{"compound": "TaNb3Ga2C2", "space_group": "P3m1", "method": "r2SCAN", "energy above the convex hull [meV atom⁻¹]": 6, "E_coh per atom [eV per atom]": 6.62, "electronic density of states at the Fermi level N(E_F) [per eV per atom]": 0.41, "bare electronic specific heat coefficient γ [mJ/(mol K²)]": 7.84, "crystal density [g cm⁻³]": 8.99, "formation energy E_f calculated with spin–orbit coupling (SOC) [eV per atom]": -0.600}
{"compound": "NiSbSe", "space_group": "P213", "method": "r2SCAN", "S_vib(50 K) [J/(mol K)]": 9.3, "S_vib(100 K) [J/(mol K)]": 34.5, "S_vib(200 K) [J/(mol K)]": 76.2, "S_vib(298 K) [J/(mol K)]": 103.8, "S_vib(600 K) [J/(mol K)]": 154.8, "S_vib(1000 K) [J/(mol K)]": 192.6}
{"compound": "Ni7Zr", "space_group": "P-6m2", "method": "PBEsol+DMFT", "Sommerfeld coefficient γ [mJ/(mol K²)]": 61.624}
{"compound": "VMnB2", "space_group": "Pnma", "method": "r2SCAN", "energy above the convex hull [meV atom⁻¹]": 237, "E_coh per atom [eV per atom]": 5.53, "electronic density of states at the Fermi level N(E_F) [per eV per atom]": 0.51, "bare electronic specific heat coefficient γ [mJ/(mol K²)]": 4.76, "crystal density [g cm⁻³]": 5.96}
{"compound": "K3MnS6Zr2", "space_group": "C2/m", "method": "r2SCAN", "energy above the convex hull [meV atom⁻¹]": 30, "E_coh per atom [eV per atom]": 4.53, "electronic density of states at the Fermi level N(E_F) [per eV per atom]": 0.28, "bare electronic specific heat coefficient γ [mJ/(mol K²)]": 8.0, "crystal density [g cm⁻³]": 3.31}
{"compound": "NiRu2", "space_group": "Cmcm", "method": "PBEsol+DMFT", "Sommerfeld coefficient γ [mJ/(mol K²)]": 9.870}
{"compound": "Sr2MnZrS5", "space_group": "Cmc21", "method": "r2SCAN", "constant-volume heat capacity at 50 K [J/(mol K)]": 61.2, "constant-volume heat capacity at 100 K [J/(mol K)]": 131.4, "constant-volume heat capacity at 200 K [J/(mol K)]": 189.9, "constant-volume heat capacity at 298 K [J/(mol K)]": 207.9, "constant-volume heat capacity at 600 K [J/(mol K)]": 220.5, "constant-volume heat capacity at 1000 K [J/(mol K)]": 223.2}
{"compound": "CuNi9O10", "space_group": "P-1", "method": "r2SCAN+U", "S_vib(50 K) [J/(mol K)]": 10, "S_vib(100 K) [J/(mol K)]": 70, "S_vib(200 K) [J/(mol K)]": 236, "S_vib(298 K) [J/(mol K)]": 382, "S_vib(600 K) [J/(mol K)]": 694, "S_vib(1000 K) [J/(mol K)]": 940}
{"compound": "HgBeS2", "space_group": "Pna21", "method": "r2SCAN", "S_vib(50 K) [J/(mol K)]": 20.0, "S_vib(100 K) [J/(mol K)]": 43.2, "S_vib(200 K) [J/(mol K)]": 83.6, "S_vib(298 K) [J/(mol K)]": 114.8, "S_vib(600 K) [J/(mol K)]": 178.4, "S_vib(1000 K) [J/(mol K)]": 228.0}
{"compound": "La4BiSe2S", "space_group": "Imma", "method": "r2SCAN+rVV10", "energy above the convex hull [meV atom⁻¹]": 54, "E_coh per atom [eV per atom]": 5.52, "electronic density of states at the Fermi level N(E_F) [per eV per atom]": 0.51, "bare electronic specific heat coefficient γ [mJ/(mol K²)]": 9.68, "crystal density [g cm⁻³]": 6.72, "formation energy E_f calculated with spin–orbit coupling (SOC) [eV per atom]": -2.024}
{"compound": "Mn3CrO8", "space_group": "P63mc", "method": "r2SCAN+U", "constant-volume heat capacity at 50 K [J/(mol K)]": 12, "constant-volume heat capacity at 100 K [J/(mol K)]": 52, "constant-volume heat capacity at 200 K [J/(mol K)]": 146, "constant-volume heat capacity at 298 K [J/(mol K)]": 208, "constant-volume heat capacity at 600 K [J/(mol K)]": 271, "constant-volume heat capacity at 1000 K [J/(mol K)]": 289}
{"compound": "LaAg3Se3", "space_group": "R-3", "method": "r2SCAN+rVV10", "S_vib(50 K) [J/(mol K)]": 63.0, "S_vib(100 K) [J/(mol K)]": 144.9, "S_vib(200 K) [J/(mol K)]": 252.7, "S_vib(298 K) [J/(mol K)]": 319.9, "S_vib(600 K) [J/(mol K)]": 440.3, "S_vib(1000 K) [J/(mol K)]": 529.2}
{"compound": "Mn3MoTi2", "space_group": "P4/mmm", "method": "PBEsol+DMFT", "Sommerfeld coefficient γ [mJ/(mol K²)]": 22.200}
{"compound": "Sb3Ti5", "space_group": "P63/mcm", "method": "r2SCAN", "energy above the convex hull [meV atom⁻¹]": 18, "E_coh per atom [eV per atom]": 4.43, "electronic density of states at the Fermi level N(E_F) [per eV per atom]": 0.69, "bare electronic specific heat coefficient γ [mJ/(mol K²)]": 12.96, "crystal density [g cm⁻³]": 6.61, "formation energy E_f calculated with spin–orbit coupling (SOC) [eV per atom]": -0.542}
{"compound": "Mn3As", "space_group": "Cmcm", "method": "r2SCAN", "constant-volume heat capacity at 50 K [J/(mol K)]": 27.2, "constant-volume heat capacity at 100 K [J/(mol K)]": 64.8, "constant-volume heat capacity at 200 K [J/(mol K)]": 88.4, "constant-volume heat capacity at 298 K [J/(mol K)]": 94.4, "constant-volume heat capacity at 600 K [J/(mol K)]": 98.4, "constant-volume heat capacity at 1000 K [J/(mol K)]": 99.2}
{"compound": "CrFe3Ni6", "space_group": "P21/m", "method": "r2SCAN", "energy above the convex hull [meV atom⁻¹]": 74, "E_coh per atom [eV per atom]": 4.58, "electronic density of states at the Fermi level N(E_F) [per eV per atom]": 0.67, "bare electronic specific heat coefficient γ [mJ/(mol K²)]": 15.8, "crystal density [g cm⁻³]": 8.50}
{"compound": "Ni2RhRu2", "space_group": "C2/m", "method": "r2SCAN", "energy above the convex hull [meV atom⁻¹]": 88, "E_coh per atom [eV per atom]": 5.39, "electronic density of states at the Fermi level N(E_F) [per eV per atom]": 1.06, "bare electronic specific heat coefficient γ [mJ/(mol K²)]": 12.45, "crystal density [g cm⁻³]": 11.34}
{"compound": "AlC2Sc6Sn", "space_group": "Fm-3m", "method": "PET-OMAD-S (machine-learned potential)", "isotropically averaged linear thermal expansion coefficient (TEC) at 300 K [×10⁻⁶ K⁻¹]": 7.494, "Grüneisen parameter at 300 K": 1.140, "C_p(300 K) [J/(mol K)]": 215.5, "standard entropy at 298.15 K [J/(mol K)]": 240.9}
{"compound": "Ir4NiRu", "space_group": "Pmmm", "method": "r2SCAN", "energy above the convex hull [meV atom⁻¹]": 39, "E_coh per atom [eV per atom]": 6.57, "electronic density of states at the Fermi level N(E_F) [per eV per atom]": 0.98, "bare electronic specific heat coefficient γ [mJ/(mol K²)]": 13.92, "crystal density [g cm⁻³]": 18.98, "formation energy E_f calculated with spin–orbit coupling (SOC) [eV per atom]": -0.007}
{"compound": "ordered Ba0.375Sr0.5Ca0.125", "space_group": "Immm", "method": "r2SCAN", "energy above the convex hull [meV atom⁻¹]": 80, "E_coh per atom [eV per atom]": 1.86, "electronic density of states at the Fermi level N(E_F) [per eV per atom]": 0.52, "bare electronic specific heat coefficient γ [mJ/(mol K²)]": 1.22, "crystal density [g cm⁻³]": 2.80}
{"compound": "CrCu2S4", "space_group": "I-42m", "method": "r2SCAN+rVV10", "constant-volume heat capacity at 50 K [J/(mol K)]": 35.7, "constant-volume heat capacity at 100 K [J/(mol K)]": 79.1, "constant-volume heat capacity at 200 K [J/(mol K)]": 130.9, "constant-volume heat capacity at 298 K [J/(mol K)]": 151.2, "constant-volume heat capacity at 600 K [J/(mol K)]": 168.0, "constant-volume heat capacity at 1000 K [J/(mol K)]": 172.2}
{"compound": "CoNi4Pd2", "space_group": "R3m", "method": "PBEsol+DMFT", "Sommerfeld coefficient γ [mJ/(mol K²)]": 147.63}
{"compound": "murdochite-type Mg6MnO8", "method": "r2SCAN+U", "volume V at T = 300 K [Å³ per atom]": 9.91, "ρ(300 K) [g cm⁻³]": 3.67, "bulk modulus without zero-point or thermal effects [GPa]": 152, "modulus of hydrostatic compression at a temperature of 0 K [GPa]": 146, "modulus of hydrostatic compression at a temperature of 300 K [GPa]": 144, "isobaric heat capacity at 300 K [J/(mol K)]": 274}
{"compound": "Co9V2Zn", "space_group": "P4/mmm", "method": "r2SCAN", "energy above the convex hull [meV atom⁻¹]": 80, "E_coh per atom [eV per atom]": 4.44, "electronic density of states at the Fermi level N(E_F) [per eV per atom]": 0.79, "bare electronic specific heat coefficient γ [mJ/(mol K²)]": 22.4, "crystal density [g cm⁻³]": 8.74}
{"compound": "B4C3Ta2TiW2", "space_group": "P-6m2", "method": "r2SCAN, harmonic", "upper bound over lower bound of the lowest forbidden phonon frequency range (DFT-r2SCAN, 1 if there is none)": 1.32, "ZPVE (r²SCAN) [meV atom⁻¹]": 88.4, "r2SCAN vibrational entropy at 298 K [J/(mol K)]": 169}
{"compound": "Al3Co4Ge", "space_group": "P4/mmm", "system": "-3% biaxial strain parallel to (001), zero out-of-plane strain", "method": "PBEsol+DMFT", "Sommerfeld coefficient γ [mJ/(mol K²)]": 22.680}
{"compound": "Rh5Sr2Zn12", "space_group": "R-3m", "method": "r2SCAN", "energy above the convex hull [meV atom⁻¹]": 66, "E_coh per atom [eV per atom]": 2.89, "electronic density of states at the Fermi level N(E_F) [per eV per atom]": 0.67, "bare electronic specific heat coefficient γ [mJ/(mol K²)]": 30.0, "crystal density [g cm⁻³]": 7.80}
{"compound": "Ag3Al3Co2", "space_group": "P4/mmm", "system": "under an applied pressure of 2.5 GPa", "method": "PBEsol+DMFT", "Sommerfeld coefficient γ [mJ/(mol K²)]": 18.736}
{"compound": "Au5MnY3", "space_group": "R-3", "method": "r2SCAN", "energy above the convex hull [meV atom⁻¹]": 16, "E_coh per atom [eV per atom]": 4.45, "electronic density of states at the Fermi level N(E_F) [per eV per atom]": 0.54, "bare electronic specific heat coefficient γ [mJ/(mol K²)]": 11.43, "crystal density [g cm⁻³]": 11.42, "formation energy E_f calculated with spin–orbit coupling (SOC) [eV per atom]": -0.846}
{"compound": "CoCu2Pt", "space_group": "C2/m", "method": "PBEsol+DMFT", "Sommerfeld coefficient γ [mJ/(mol K²)]": 74.56}
{"compound": "Hf2ZrC3", "space_group": "P-3m1", "method": "r2SCAN", "energy above the convex hull [meV atom⁻¹]": 3, "E_coh per atom [eV per atom]": 7.93, "electronic density of states at the Fermi level N(E_F) [per eV per atom]": 0.12, "bare electronic specific heat coefficient γ [mJ/(mol K²)]": 1.74, "crystal density [g cm⁻³]": 10.56, "formation energy E_f calculated with spin–orbit coupling (SOC) [eV per atom]": -1.056}
{"compound": "Pd4Au3Pb", "space_group": "I4/mmm", "method": "r2SCAN", "energy above the convex hull [meV atom⁻¹]": 19, "E_coh per atom [eV per atom]": 3.87, "electronic density of states at the Fermi level N(E_F) [per eV per atom]": 0.39, "bare electronic specific heat coefficient γ [mJ/(mol K²)]": 7.36, "crystal density [g cm⁻³]": 15.03, "formation energy E_f calculated with spin–orbit coupling (SOC) [eV per atom]": -0.175}